First-principles data

We ran PET-OMat-S (machine-learned potential) on Cd<sub>2</sub>SSe in P-4m2 and found that its unit cell volume is 111.9 Å³ and its number of formula units Z is 1.